Compound, Space group, System, Theory, Remark, Result
CuInSnSe4, I-4, -, r²SCAN+rVV10, -, rigidity modulus 19 GPa; Young's modulus of elasticity 49 GPa
MgCo3FeO8, C2/m, -, r²SCAN+U shifted to the HSE06 gap, -, direct absorption onset at α = 10 μm⁻¹ 2.87 eV; absorption coefficient at 589 nm from direct transitions 0.00 per μm
PtAsP (210) surface, P213, "P termination above a half layer of Pt, As, As and As", r²SCAN, -, workfunction 5.13 eV
"Hg0.3125Zn0.25Mg0.4375Se/Al0.8125Ga0.1875As0.25Sb0.75 interface, (110) orientation, at the in-plane lattice constant of InP", -, -, HSE06 with spin–orbit coupling, this method failed a lab check: barrier for electrons, CBO (second layer relative to the first layer) 0.844 eV
Rb2CdZnF6, Fm-3m, -, GGA-PBEsol, -, shear modulus (VRH average) 29.96 GPa; E_VRH 78.81 GPa; stiffness matrix element C11 125.0 GPa; stiffness matrix element C12 44.25 GPa; stiffness matrix element C44 24.50 GPa
monoclinic MoTe2(001)/orthorhombic Zn2SnO4(101) [spinel (111)] stack, -, -, r²SCAN+rVV10, -, shortest nearest-neighbour distance across the interface 2.52 Å; interfacial dipole -0.27 eV
MgCe, Pm-3m, -, HISS, doubtful, magnetization M 0.09 μ_B/atom
NaErS2, R-3m, "Er vacancy, at the allowed chemical potentials that minimize its formation energy", r²SCAN with HSE06 band edges, further charges may be stable, "formation energy (charge -3, Fermi level at VBM) 6.81 eV"